DFT results

formula	symmetry	functional	result
K2AgRhF6	Cc	r2SCAN	unit cell volume (40 atoms) 631.6 Å³
Fe3NiB2	Fmm2	PET-OMat-S (machine-learned potential)	unit cell volume (24 atoms) 215.9 Å³
Ru2CrGe	Fm-3m	r2SCAN	unit cell volume 212.2 Å³; number of formula units Z 4
ceria (CeO2)	-	MACE-MPA-0 (a learned potential that was trained on PBE), at its own relaxed structure and not DFT's	unit cell volume 162.8 Å³; number of atoms in the cell 12
Ba2Sn3PbTe6	Cm	r2SCAN	unit cell volume 880.4 Å³; number of atoms in the cell 24; volume per atom 36.68 Å³
hexagonal Ni3Sn	-	r2SCAN	unit cell volume (Z = 2) 100.2 Å³
Mg2SiS4	Fd-3m	r²SCAN+rVV10	unit cell volume (56 atoms) 1042 Å³; volume per atom 18.61 Å³
Ni7MnTa16O48	C2/m	r²SCAN+U	unit cell volume 1640 Å³; number of atoms in the cell 144; volume per atom 11.39 Å³
Au2CdSiS4	Pmn2_1	r2SCAN	unit cell volume 362.6 Å³; number of formula units Z 2
AgZn2Al	R3m	r2SCAN	unit cell volume (hexagonal axes) 186.1 Å³; number of atoms in the cell 12; volume per atom 15.51 Å³
spinel tin nitride	-	B3LYP	unit cell volume (Z = 8) 754.9 Å³
wurtzite SiGe	P63mc	rev-vdW-DF2	unit cell volume 88.25 Å³; number of formula units Z 2